DFT results

Q: What does r2SCAN+rVV10 give for Sr₃As₂ (tristrontium diarsenide) in Pnma?
A: The nearest neighbours (Sr–As) is 3.05 Å.